SevenNet-0 (machine-learned potential) gives lithium iron selenide (LiFeSe₂) (I4₁/amd) a cell volume V (16 atoms) of 282.7 Å³.